HSE06 predicts that the lithium indium rhodium oxide Li2InRhO4 (P2/m, No. 10) has a lowest optical phonon at the zone centre (negative if imaginary) of -81.74 cm⁻¹. r2SCAN predicts that the sodium copper fluoride Na2CuF4 (P21/c, No. 14) has an elastic constant (C11) of 84.8 GPa, an elastic constant (C12) of 41.4 GPa, an elastic constant (C13) of 35.0 GPa, an elastic constant (C22) of 79.4 GPa, an elastic constant (C23) of 36.6 GPa and an elastic constant (C33) of 106 GPa. LDA gives the iron cobalt zinc silicide Fe2Co4ZnSi (P4/mmm, No. 123) ((1,1) superlattice) a density of states within about 0.4 eV of the Fermi level of 0.719 states/eV per atom, a spin polarisation near the Fermi level of -37.93 %, a shear modulus (Hill average) of 102.4 GPa, a Young's modulus (Hill average) of 269.8 GPa, a largest spin moment on one atom of 2.679 μB and a magnetocrystalline anisotropy (positive for an easy axis) of -0.002 meV/atom. r²SCAN+rVV10 with HSE06 band edges gives a Pt monovacancy in 1T-platinum disulphide (P-3m1, No. 164) a zero phonon line (electron capture at charge +2) of 0.81 eV, a relaxation energy (electron capture at charge +2) of 0.06 eV, an emission peak if radiative (electron capture at charge +2) of 0.75 eV and an emission width at 300 K (electron capture at charge +2) of 0.13 eV. r²SCAN+rVV10 predicts that the (100) face of magnesium cadmium zinc telluride Mg2CdZn2Te5 (I-4m2, No. 119) (Mg2CdZn2Te5-terminated, with Mg2CdZn2Te5 beneath) has an outer atoms move out from slab middle (Cd) of -0.61 Å, an outer atoms move out from slab middle (Mg) of -0.49 Å and an outer atoms move out from slab middle (Zn) of -0.59 Å. HSE06 predicts that the indium gallium aluminum phosphide In2Ga4AlP7 (R3m, No. 160) (P = 3 GPa) has a lattice constant a of 3.903 Å, a lattice constant c of 67.19 Å, a density of 4.228 g/cm³, a mean distance to the nearest neighbour of 2.360 Å, a shortest distance from P to its first shell of neighbours of 2.330 Å and a longest distance from P to its first shell of neighbours of 2.520 Å. PBEsol gives Au3In3S3Te2Se (Cm, No. 8) a density of states within about 0.4 eV of the Fermi level of 0.310 states/eV per atom, a highest zone-centre vibration of the computed cell of 216.7 cm⁻¹ and an energy of mixing from AuInSTe and AuInSSe in the R3m structure of 2.942 meV/atom. r²SCAN+rVV10 gives Y2AuSn (Fm-3m) a largest atomic moment of 0.19 μB, a magnetisation of 0.09 T, a size of the spin polarisation at Fermi level of 33 % and a lead of parallel spins over the best other order of 9 meV per magnetic atom.